Computed values

According to MS1, hexagonal RbZnP [P-6m2, #187] has a conduction-band effective mass of 0.16 m0.

At the r2SCAN+rVV10 level, MgCd3Te4 [P-43m] shows a conduction-band effective mass of 0.13 m0.

According to DFT-r2SCAN, tetragonal KLi4TlBi2 [P4/mmm, #123] has a conduction-band effective mass of 0.12 m0.

According to r2SCAN+rVV10, triclinic C9H6Cl4N4O2 [P-1, #2] has a conduction-band effective mass of 5.90 m0.

At the r2SCAN+rVV10 level, triclinic C24H42Br2N2S2Si2 [P-1, #2] shows a conduction-band effective mass of 10.00 m0.

According to r2SCAN+rVV10, orthorhombic NH4PbI3 [Pnma, #62] has a conduction-band effective mass of 0.51 m0.

At the r2SCAN+D3(BJ) level, monoclinic C4H12CuN2O4 [P21/c, #14] (remark: doubtful: two programs disagree under rVV10) shows a conduction-band effective mass of 4.80 m0.

At the r2SCAN+U level, trigonal KNaMoF6 [P-31c, #163] shows a conduction-band effective mass of 41.00 m0.